## OsBr6Cl2 [P21/c]
r²SCAN+rVV10 results
size of the spin moment per osmium atom with spin-orbit interaction included: 0.99 Bohr magnetons
size of the spin moment per chlorine atom with spin-orbit interaction included: 0.16 Bohr magnetons

## Sc3PtAg2 [Cmmm]
r2SCAN results
V/N: 19 Å^3/atom

## Ta3Si4 [I4/mmm]
PBEsol results
mean density of states in a window of roughly ±0.2 eV centred on E_F: 0.412 states/eV per atom
Hill shear modulus: 132.7 GPa
Young's modulus (Voigt–Reuss–Hill average): 324.3 GPa
elastic constant C11: 295.5 GPa
elastic constant C12: 127.8 GPa
elastic constant C13: 129.9 GPa

## CaAuScSe3 [P21/m], holes
HSE06 + SOC results
maximum power factor divided by relaxation time at 300 K: 5.7 ×10¹⁰ W/(m K² s)
maximum power factor divided by relaxation time at 600 K: 12 ×10¹⁰ W/(m K² s)
maximum power factor divided by relaxation time at 900 K: 15 ×10¹⁰ W/(m K² s)

## TaNiCu2 [P4mm]
HSE06 results
V/N: 13 Å^3/atom

## Rb2LiGaF6 [Fm-3m], in the unit cell of K2LiGaF6
HSE06 results
theoretical direct band gap: 9.115 eV

## InAlTe3 [Cc], point defect Si_{Al}
r²SCAN+rVV10 with HSE06 band edges results
emission bandwidth at 300 K for hole capture by a center of charge 0: 0.35 eV

## HfO2 [Pbca], holes
r²SCAN + SOC results
Seebeck coefficient at 600 K and a carrier concentration of 1e+18 cm⁻³: 753 μV/K
Seebeck coefficient at 600 K and a carrier concentration of 1e+19 cm⁻³: 555 μV/K
Seebeck coefficient at 600 K and a carrier concentration of 1e+20 cm⁻³: 356 μV/K
Seebeck coefficient at 600 K and a carrier concentration of 1e+21 cm⁻³: 156 μV/K

## CrSnTe3 [P21/m]
r²SCAN+rVV10 results
centre of gravity of the occupied Te 5s states with respect to the Fermi energy: -11.06 eV
Te 5p PDOS per atom integrated over occupied states: 4.3
centre of gravity of the occupied Te 5p states with respect to the Fermi energy: -2.56 eV

## Tl2MgF8 [C2/m]
r2SCAN results
effective mass of electrons: 0.49 mₑ

## PdSe2 [P21/c], under an applied pressure of 2 GPa
PBEsol results
length of lattice vector a: 3.909 angstrom
b lattice parameter: 5.981 angstrom
cell length c: 6.091 angstrom
theoretical density: 7.413 g/cm^3
mean nearest-neighbour (NN) spacing: 2.457 angstrom
minimum first-shell distance around Se: 2.431 angstrom
measured: PdSe2 (distorted pyrite-type orthorhombic, Pbca) at ambient pressure: density 6.77 g/cm³

## MnIn2OsO8 [Cmmm]
HSE06 results
magnitude of the largest Mn magnetic moment within atomic spheres: 3.35 Bohr magnetons
magnitude of the largest Os magnetic moment within atomic spheres: 0.44 Bohr magnetons

## V2Fe4Al3 [P-3m1]
r²SCAN + SOC results
MAE density: 0.31 MJ/m³
magnetic anisotropy energy (MAE): 0.054 meV per magnetic atom

## BeZnSe2 [Pna21], under an applied pressure of 1.5 GPa
r2SCAN results
softest optical mode frequency at q = 0 (negative if unstable): 69.16 cm^-1
average high-frequency dielectric constant: 5.975
mean long-wavelength refractive index: 2.444

## TiCrMnAl [F-43m]
r2SCAN results
formation energy per atom: -0.2 eV per atom

## Mg3Au4Ga [P4/mmm]
r2SCAN results
interband contribution to ε_2 at 0.5 eV: 33
interband contribution to ε_2 at 0.75 eV: 43
interband contribution to ε_2 at 1 eV: 45
interband contribution to ε_2 at 1.25 eV: 51
interband contribution to ε_2 at 1.5 eV: 40
interband contribution to ε_2 at 2 eV: 19